DFT results

Task: estimate the r²SCAN result for VMoRh3 (C2/c).
Answer: V 3d partial density of states at the Fermi level per eV per V atom 1.39, Mo 4d partial density of states at the Fermi level per eV per Mo atom 1.09 and Rh 4d partial density of states at the Fermi level per eV per Rh atom 0.60

Task: estimate the r²SCAN result for BaRuIn4 (Pmma, no. 51).
Answer: Ba 5d partial density of states at the Fermi level per eV per Ba atom 0.45, Ru 4d partial density of states at the Fermi level per eV per Ru atom 1.10, In 5s partial density of states at the Fermi level per eV per In atom 0.039 and In 5p partial density of states at the Fermi level per eV per In atom 0.42

Q: What does r²SCAN+U give for FePtO4 (Cmmm, no. 65)?
A: The Fe 3d partial density of states at the Fermi level per eV per Fe atom is 0.15, the Pt 5d partial density of states at the Fermi level per eV per Pt atom is 0.70 and the O 2p partial density of states at the Fermi level per eV per O atom is 0.38.

Task: estimate the r²SCAN result for La6CoRh2Pd (R3).
Answer: La 5d partial density of states at the Fermi level per eV per La atom 0.79, La 4f partial density of states at the Fermi level per eV per La atom 0.086, Co 3d partial density of states at the Fermi level per eV per Co atom 0.37, Rh 4d partial density of states at the Fermi level per eV per Rh atom 0.18 and Pd 4d partial density of states at the Fermi level per eV per Pd atom 0.10

Q: What does r²SCAN give for Pt2CuZn4 (P21/c, no. 14)?
A: The Pt 5d partial density of states at the Fermi level per eV per Pt atom is 0.15, the Cu 3d partial density of states at the Fermi level per eV per Cu atom is 0.054 and the Zn 3d partial density of states at the Fermi level per eV per Zn atom is 0.007.

Q: What does r²SCAN give for Sc3FeAu2 (P4/mmm, no. 123)?
A: The Sc 3d partial density of states at the Fermi level per eV per Sc atom is 0.64, the Fe 3d partial density of states at the Fermi level per eV per Fe atom is 1.44 and the Au 5d partial density of states at the Fermi level per eV per Au atom is 0.083.

Q: What does r²SCAN give for BaCa2LaIn4 (R-3m, no. 166)?
A: The Ba 5d partial density of states at the Fermi level per eV per Ba atom is 0.35, the Ca 3d partial density of states at the Fermi level per eV per Ca atom is 0.42, the La 5d partial density of states at the Fermi level per eV per La atom is 0.67, the La 4f partial density of states at the Fermi level per eV per La atom is 0.17, the In 5s partial density of states at the Fermi level per eV per In atom is 0.047 and the In 5p partial density of states at the Fermi level per eV per In atom is 0.53.

Q: What does r²SCAN+rVV10 give for Cu2ZnTe3 (Cc, no. 9)?
A: The Cu 3d partial density of states at the Fermi level per eV per Cu atom is 0.44, the Zn 3d partial density of states at the Fermi level per eV per Zn atom is 0.023, the Te 5s partial density of states at the Fermi level per eV per Te atom is 0.011 and the Te 5p partial density of states at the Fermi level per eV per Te atom is 0.86.

Task: estimate the r²SCAN result for Sc2CoCuSn2 (P3m1, no. 156).
Answer: Sc 3d partial density of states at the Fermi level per eV per Sc atom 0.59, Co 3d partial density of states at the Fermi level per eV per Co atom 0.77, Cu 3d partial density of states at the Fermi level per eV per Cu atom 0.10, Sn 5s partial density of states at the Fermi level per eV per Sn atom 0.006 and Sn 5p partial density of states at the Fermi level per eV per Sn atom 0.25

Task: estimate the r²SCAN result for Rh2NbSi (P4/mmm, no. 123).
Answer: Rh 4d partial density of states at the Fermi level per eV per Rh atom 0.34, Nb 4d partial density of states at the Fermi level per eV per Nb atom 0.79 and Si 3p partial density of states at the Fermi level per eV per Si atom 0.057

Task: estimate the r²SCAN result for Ca2Cu4AuAs3 (P-4m2, no. 115).
Answer: Ca 3d partial density of states at the Fermi level per eV per Ca atom 0.37, Cu 3d partial density of states at the Fermi level per eV per Cu atom 0.11, Au 5d partial density of states at the Fermi level per eV per Au atom 0.068, As 4s partial density of states at the Fermi level per eV per As atom 0.014 and As 4p partial density of states at the Fermi level per eV per As atom 0.30

Q: What does r²SCAN give for Sr4Pt3Si (Pmm2)?
A: The Sr 4d partial density of states at the Fermi level per eV per Sr atom is 0.29, the Pt 5d partial density of states at the Fermi level per eV per Pt atom is 0.16 and the Si 3p partial density of states at the Fermi level per eV per Si atom is 0.80.

Task: estimate the r²SCAN result for WMoNi14 (P4/mmm).
Answer: W 5d partial density of states at the Fermi level per eV per W atom 0.43, Mo 4d partial density of states at the Fermi level per eV per Mo atom 0.79 and Ni 3d partial density of states at the Fermi level per eV per Ni atom 0.83

Task: estimate the r²SCAN result for Y3Pt7Si4 (C2/m, no. 12).
Answer: Y 4d partial density of states at the Fermi level per eV per Y atom 0.40, Pt 5d partial density of states at the Fermi level per eV per Pt atom 0.22 and Si 3p partial density of states at the Fermi level per eV per Si atom 0.27

Task: estimate the r²SCAN result for V4Pd5 (I4/mmm).
Answer: V 3d partial density of states at the Fermi level per eV per V atom 0.95 and Pd 4d partial density of states at the Fermi level per eV per Pd atom 0.21

Task: estimate the r²SCAN result for ZnMnSnS4 (Imma, no. 74).
Answer: Zn 3d partial density of states at the Fermi level per eV per Zn atom 0.002, Mn 3d partial density of states at the Fermi level per eV per Mn atom 0.11, Sn 5s partial density of states at the Fermi level per eV per Sn atom 0.028, Sn 5p partial density of states at the Fermi level per eV per Sn atom 0.003 and S 3p partial density of states at the Fermi level per eV per S atom 0.057

Q: What does r²SCAN give for D03-ordered Fe3Co?
A: The Fe 3d partial density of states at the Fermi level per eV per Fe atom is 0.25 and the Co 3d partial density of states at the Fermi level per eV per Co atom is 0.26.

Task: estimate the r²SCAN result for BaLaN4 (C2).
Answer: Ba 5d partial density of states at the Fermi level per eV per Ba atom 0.20, La 5d partial density of states at the Fermi level per eV per La atom 0.25, La 4f partial density of states at the Fermi level per eV per La atom 0.27 and N 2p partial density of states at the Fermi level per eV per N atom 0.59

Task: estimate the r²SCAN result for Ba3Ca2Ag4 (C2/m, no. 12).
Answer: Ba 5d partial density of states at the Fermi level per eV per Ba atom 1.00, Ca 3d partial density of states at the Fermi level per eV per Ca atom 0.53 and Ag 4d partial density of states at the Fermi level per eV per Ag atom 0.026

Task: estimate the r²SCAN result for Ta2NbBe9 (R-3m, no. 166).
Answer: Ta 5d partial density of states at the Fermi level per eV per Ta atom 0.59 and Nb 4d partial density of states at the Fermi level per eV per Nb atom 0.61

Q: What does r²SCAN give for MnNiRh2 (P4/mmm)?
A: The Mn 3d partial density of states at the Fermi level per eV per Mn atom is 0.38, the Ni 3d partial density of states at the Fermi level per eV per Ni atom is 0.91 and the Rh 4d partial density of states at the Fermi level per eV per Rh atom is 0.97.

Q: What does r²SCAN give for Sr3Ir4Si4 (Immm, no. 71)?
A: The Sr 4d partial density of states at the Fermi level per eV per Sr atom is 0.22, the Ir 5d partial density of states at the Fermi level per eV per Ir atom is 0.31 and the Si 3p partial density of states at the Fermi level per eV per Si atom is 0.30.

Task: estimate the r²SCAN result for PuMn2Si2 (I4/mmm, no. 139).
Answer: Pu 6d partial density of states at the Fermi level per eV per Pu atom 0.26, Pu 5f partial density of states at the Fermi level per eV per Pu atom 0.77, Mn 3d partial density of states at the Fermi level per eV per Mn atom 0.32 and Si 3p partial density of states at the Fermi level per eV per Si atom 0.087

Task: estimate the r²SCAN result for Fe2Pd9Ag (P4/mmm, no. 123).
Answer: Fe 3d partial density of states at the Fermi level per eV per Fe atom 0.47, Pd 4d partial density of states at the Fermi level per eV per Pd atom 0.70 and Ag 4d partial density of states at the Fermi level per eV per Ag atom 0.11